Computed values

## RuNi3Nb8 (C2/m)
r2SCAN meta-GGA results
avg. NN distance at the Ru site (12 neighbors): 2.751 Å